At the r²SCAN level, triclinic W-Ni-Cu compound W2NiCu (P1) shows a cell volume (80 atoms) of 1074 Å³.
At the LDA level, tetragonal Li4Cl2IBr (I-4) shows a unit cell volume of 368.5 Å³ and a number of atoms in the cell of 16.
According to PBEsol, tetragonal Pd-Mg compound PdMg (P4/mmm) has a unit cell volume of 30.97 Å³ and a number of atoms in the cell of 2.
According to r²SCAN, hexagonal Mn2AlC (manganese aluminum carbide) (P63/mmc) has a cell volume (8 atoms) of 90.40 Å³.